When KC2As (Cmcm) is calculated with the RPA on formation and cohesion (on r2SCAN's orbitals) (remark: from grey As), the E_f (RPA) is -0.23 eV/atom.
When CaLaNi (Cmcm) is calculated with the RPA on formation and cohesion (on r2SCAN's orbitals), the E_f (RPA) is -0.15 eV/atom.